First-principles data

r2SCAN+rVV10 predicts that LiCu2TaSe4 (P-42m) has an average electron effective mass of 0.97 mₑ.
HSE predicts that Li2SrUCl8 (Cmmm) has a maximum absolute local magnetic moment on U (atomic-sphere integration) of 1.86 Bohr magnetons.